Compound, Functional, Remark, Result, lab value
Ge(110)/GaAs(110) junction, r2SCAN+rVV10 with dielectric-dependent hybrid r2SCAN band edges, -, valence band offset ΔE_v (positive if lower in the substrate) 0.63 eV, the interface of Ge with GaAs: valence band offset = 0.56 eV (Ge's edge is the higher)
Fm-3m MnS(100) on I-42d AgAlTe2(110), r2SCAN+rVV10 with HSE06 band edges, -, valence band offset ΔE_v (positive if lower in the substrate) -0.333 eV; conduction band offset ΔE_c (positive if lower in the substrate) 0.524 eV, -
PtS2(0001)/MgO(100) junction, r2SCAN+rVV10 with HSE06 band edges, -, valence band offset ΔE_v (positive if lower in the substrate) 0.579 eV; conduction band offset ΔE_c (positive if lower in the substrate) -4.91 eV, -
I-42m Cu2CdGeSe4(001) on P-4m2 Si3Ge(110) [diamond structure (100)], r2SCAN+rVV10 with HSE06 band edges, -, valence band offset ΔE_v (positive if lower in the substrate) -0.43 eV; conduction band offset ΔE_c (positive if lower in the substrate) -0.43 eV, -
"F-43m GaAs(110) on P-4m2 InGaP2(112) [zincblende (110)], fit 2", r2SCAN+rVV10, not checked against measurements, valence band offset ΔE_v (positive if lower in the substrate) 0.33 eV; conduction band offset ΔE_c (positive if lower in the substrate) -0.13 eV, "the interface of Ga0.5In0.5P with GaAs: valence band offset = 262 meV (GaAs's edge is the higher, film, lattice-matched, from band gap difference of 483 meV minus measured conduction band offset, infrared intersubband absorption), conduction band offset = 221 meV (Ga0.5In0.5P's edge is the higher, film, lattice-matched, from well depth fitted to low-temperature absorption spectrum, infrared intersubband absorption)"
Pnma Sb2S3(101) on R-3m RbErS2(10-11), r2SCAN+rVV10 with HSE06 band edges, 4f levels left out, valence band offset ΔE_v (positive if lower in the substrate) 0.23 eV; conduction band offset ΔE_c (positive if lower in the substrate) -1.15 eV, -
F-43m ZnTe(110) on R-3m RbNdSe2(10-14), r2SCAN+rVV10 with HSE06 band edges, 4f levels left out, valence band offset ΔE_v (positive if lower in the substrate) 0.667 eV; conduction band offset ΔE_c (positive if lower in the substrate) 0.192 eV, -
"NaBr(100)/ZnGa2Te4(001) junction, coincidence cell 2", r2SCAN+rVV10 with HSE06 band edges, -, valence band offset ΔE_v (positive if lower in the substrate) -3.07 eV; conduction band offset ΔE_c (positive if lower in the substrate) 0.728 eV, -
"R-3m KHoS2(0001) on F-43m GaAs(111)A, fit 3", r2SCAN+rVV10 with HSE06 band edges, 4f levels left out, valence band offset ΔE_v (positive if lower in the substrate) 0.607 eV; conduction band offset ΔE_c (positive if lower in the substrate) 2.48 eV, -